Calculated properties

When ilmenite-type BiAgO3 is calculated with r²SCAN, the unit cell volume (hexagonal axes) is 441.9 Å³ and the number of atoms in the cell is 30. We ran r²SCAN on MnZrGeN3 (C2) and found that its cell volume (Z = 24) is 1751 Å³.